The (20-1) surface of Sr2Ti6O13 [C2/m] (ending in O over O and Sr) was studied in r2SCAN+U, where its outward relaxation of surface O atoms relative to the slab center equals -0.02 Å.